Simulation summary

r²SCAN gives tetragonal Co3Ni4Pt(1 1 1) surface in P4/mmm a work function φ of 4.68 eV.

r²SCAN gives orthorhombic Ga3Hf2(0 1 0) surface in Fdd2 (terminated by Ga over Hf) a work function φ of 4.48 eV.

r²SCAN predicts that monoclinic C6Ca2Y(1 0 -1) surface in C2/m has a work function φ of 3.30 eV.

RPBE predicts that the (210) surface of WGe2 in Pnma has a work function φ of 4.40 eV.

r²SCAN gives hexagonal ScSe(10-11) surface in P6_3/mmc a work function φ of 2.71 eV.

r²SCAN predicts that hexagonal BFe4Gd(10-11) surface in P6/mmm (terminated by Gd over Fe) has a work function φ of 3.03 eV.

r²SCAN predicts that rhombohedral Al4Co2PtRu(11-20) surface in R-3m (d_slab = 6.2 Å) has a work function φ of 4.86 eV.

r²SCAN predicts that the (130) surface of YCoAl2 in Cmcm (no spin) has a work function φ of 3.62 eV.

r²SCAN+rVV10 predicts that tetragonal IrO4Ru(1 1 0) surface in I4_1md (d_slab = 6.7 Å) has a work function φ of 5.89 eV.

r²SCAN gives hexagonal ordered V2Ga0.5Al0.5N(0001) surface in P-6m2 (terminated by V over N, V and Al) a work function φ of 4.87 eV.

r²SCAN predicts that orthorhombic CuMg2(1 3 1) surface in Fddd has a work function φ of 3.88 eV.

r²SCAN gives monoclinic Fe2Pd5(5 1 -1) surface in C2/c a work function φ of 4.71 eV.

optB88-vdW predicts that the (010) surface of Sc2Pt4AlGe in Amm2 (5.3 Å film) has a work function φ of 3.99 eV.

r²SCAN gives orthorhombic La3P4Rh4(1 0 3) surface in Immm a work function φ of 2.92 eV.

r²SCAN predicts that orthorhombic CoO4Ru(1 0 0) surface in Cmmm has a work function φ of 6.50 eV.

r²SCAN predicts that the (11-20) surface of Sc2TeS in R3m (5.6 Å film) has a work function φ of 3.51 eV.